First-principles data

Compound  Symmetry  Functional  Result
triclinic C₁₄H₁₄N₂O₃  #2  r²SCAN+rVV10 shifted to the HSE06 gap  theoretical onset above band gap 0.05 eV; onset of direct absorption at 10 per μm 3.30 eV; direct absorption at 589 nm 0.00 per μm; efficiency of an ideal solar cell 0.5 μm thick by direct absorption 2.5 %
monoclinic Sr₂Mg₂Bi₃  #12  r²SCAN+rVV10 shifted to the HSE06 gap  theoretical onset above band gap 0.36 eV; onset of direct absorption at 10 per μm 1.42 eV; direct absorption at 589 nm 14 per μm; efficiency of an ideal solar cell 0.5 μm thick by direct absorption 11.1 %
SrZnSbBr  R-3m  r²SCAN+rVV10 shifted to the HSE06 gap  theoretical onset above band gap 0.79 eV; onset of direct absorption at 10 per μm 2.52 eV; direct absorption at 589 nm 5.1 per μm; efficiency of an ideal solar cell 0.5 μm thick by direct absorption 11.6 %
monoclinic Pb₅MnS₆  #12  r²SCAN+rVV10 shifted to the HSE06 gap  theoretical onset above band gap 0.24 eV; onset of direct absorption at 10 per μm 2.21 eV; direct absorption at 589 nm 6.8 per μm; efficiency of an ideal solar cell 0.5 μm thick by direct absorption 25.2 %
rhombohedral Rb₂Na₂HgAs₂  #166  r²SCAN+rVV10 shifted to the HSE06 gap  theoretical onset above band gap 0.59 eV; onset of direct absorption at 10 per μm 2.54 eV; efficiency of an ideal solar cell 0.5 μm thick by direct absorption 19.5 %
monoclinic HfS₂Cl₂  #12  r²SCAN+rVV10 shifted to the HSE06 gap  theoretical onset above band gap 0.74 eV; onset of direct absorption at 10 per μm 4.37 eV; direct absorption at 589 nm 0.00 per μm; efficiency of an ideal solar cell 0.5 μm thick by direct absorption 4.8 %
monoclinic Cs₂BaSn₂Se₄  #12  r²SCAN+rVV10 shifted to the HSE06 gap  theoretical onset above band gap 0.21 eV; onset of direct absorption at 10 per μm 2.03 eV; efficiency of an ideal solar cell 0.5 μm thick by direct absorption 26.5 %
tetragonal SrLaVO₄  #107  r²SCAN+U shifted to the HSE06 gap  theoretical onset above band gap 1.25 eV; onset of direct absorption at 10 per μm 4.46 eV; direct absorption at 589 nm 0.027 per μm; efficiency of an ideal solar cell 0.5 μm thick by direct absorption 3.1 %